Simulation summary

LAK gives rock-salt silver chloride [Fm3̄m, #225] a cell volume (Z = 4) of 183.4 Å³ and a volume per atom of 22.92 Å³.
MACE-MPA-0 (machine-learned potential) predicts that TiV2W3N6 [Imm2] has a cell volume of 227.6 Å³, a number of atoms in the cell of 24 and a volume per atom of 9.483 Å³.
r2SCAN+rVV10 gives cubic RbCaCl₃ (rubidium calcium chloride) [Pm3̄m, #221] a cell volume (5 atoms) of 151.4 Å³.
r2SCAN+rVV10 gives hexagonal ZrSiTe (zirconium silicon telluride) [P6̄m2, #187] a cell volume of 149.5 Å³, a number of formula units Z of 2 and a volume per atom of 24.92 Å³.